a hydrogen-like model (on r²SCAN+rVV10's band mass) run on luzonite-type In3GaAs4 (P-43m), Si on As's site (remark: a hydrogen-like estimate) finished: defect's acceptor level, above the valence-band top = 0.03 eV, defect's deepest level, from the nearer band edge = 0.03 eV
a hydrogen-like model (on r²SCAN's band mass) run on Cd2SnSiP4 (I-4, No. 82), Lu-on-Sn substitution (remark: a hydrogen-like estimate) finished: defect's acceptor level, above the valence-band top = 0.03 eV, defect's deepest level, from the nearer band edge = 0.03 eV
a hydrogen-like model (on r²SCAN's band mass) run on Zr3Pt3Sb4 (I-43d), Y on Zr's site (remark: a hydrogen-like estimate) finished: defect's acceptor level, above the valence-band top = 0.01 eV, defect's deepest level, from the nearer band edge = 0.01 eV
r²SCAN, against HSE06's band edges run on LiGaSi2N4 (I-4, No. 82), Al-on-Si substitution finished: defect's acceptor level, above the valence-band top = 1.22 eV, defect's deepest level, from the nearer band edge = 1.22 eV
a hydrogen-like model (on r²SCAN+rVV10's band mass) run on AgCuCdSiTe4 (I-4), Na on Cd's site (remark: a hydrogen-like estimate) finished: defect's acceptor level, above the valence-band top = 0.04 eV, defect's deepest level, from the nearer band edge = 0.04 eV
r²SCAN+rVV10, against HSE06's band edges run on CdInPSe (R3m), Pd on In's site finished: defect's acceptor level, above the valence-band top = 0.84 eV, defect's deepest level, from the nearer band edge = 0.53 eV